Within PET-MAD-S 1.6 (machine-learned potential), AsAu2Se (R-3m, #166) is found to have a unit cell volume (hexagonal axes, 12 atoms) of 240.1 Å³. Within MACE-MPA-0 (machine-learned potential), Co2Ti2Y (Fmmm, #69) is found to have a unit cell volume (20 atoms) of 344.0 Å³. Within PET-OMAD-S (machine-learned potential), zinc-blende GaSb (F-43m) is found to have a unit cell volume of 228.1 Å³ and a number of formula units Z of 4. Within MACE-MPA-0+D3(BJ) (machine-learned potential), B2CS (I-42d) is found to have a volume of the unit cell of 144.9 Å³ and a number of formula units Z of 4. Ba4Nb2O9 (P-3m1, #164) was studied in r²SCAN, where its volume of the unit cell (Z = 1) equals 253.9 Å³ and its volume per atom equals 16.93 Å³. As2Ba2CuLi (P-6m2, #187) was studied in r²SCAN, where its unit cell volume (Z = 1) equals 156.2 Å³. Within PBE, wurtzite ZnS (P63mc) is found to have a unit cell volume (4 atoms) of 80.71 Å³. Within r²SCAN, Ag3PdSn4Sr2 (P-4m2, #115) is found to have a volume of the conventional unit cell (Z = 1) of 250.3 Å³ and a volume per atom of 25.03 Å³. Ir3Si2Y (P6/mmm, #191) was studied in PBEsol, where its unit cell volume equals 95.85 Å³ and its number of formula units Z equals 1. Sc2Te3 (C2/c, #15) was studied in r²SCAN, where its unit cell volume equals 606.1 Å³, its number of formula units Z equals 4 and its volume per atom equals 30.31 Å³. Within MACE-MPA-0 (machine-learned potential), Ni4N (Pm-3m) is found to have a cell volume V of 50.15 Å³, a number of formula units Z of 1 and a volume per atom of 10.03 Å³. Within r²SCAN, AlIn7P2Sb6 (Pm, #6) is found to have a conventional cell volume (16 atoms) of 512.2 Å³ and a volume per atom of 32.01 Å³. Within r²SCAN, NaLaOsH6 (F-43m) is found to have a cell volume (36 atoms) of 393.5 Å³. Within PET-OMAD-S (machine-learned potential), Mg4Te5O3 (R3) is found to have a cell volume V (hexagonal axes, 36 atoms) of 705.7 Å³. CdMgSSe2Zn (P2_1, #4) was studied in SevenNet-l3i5 (machine-learned potential), where its unit cell volume equals 305.6 Å³, its number of formula units Z equals 2 and its volume per atom equals 25.47 Å³. Within PET-OMat-S (machine-learned potential), B2CLuNi2 (I4/mmm, #139) is found to have a conventional cell volume of 126.3 Å³, a number of formula units Z of 2 and a volume per atom of 10.53 Å³.